{"formula": "Al4NiPtAgCo", "sg": "Pmmm, no. 47", "xc": "rMS-RPBEl", "remark": "another spin order may be lower", "total magnetic moment [μB/formula unit]": 1.09}
{"formula": "Cu3Na2KP2", "sg": "R-3m, no. 166", "xc": "r²SCAN", "total spin moment [μB per formula unit]": 0.00}
{"formula": "HfV3O8", "sg": "P2/m", "xc": "GGA-PBEsol", "remark": "another spin order may be lower", "total magnetic moment [μB/formula unit]": 3.0}
{"formula": "Ba2OsBiO6", "sg": "R-3", "xc": "r2SCAN+rVV10", "remark": "not the ground state", "magnetic moment [μB per formula unit]": 3.0}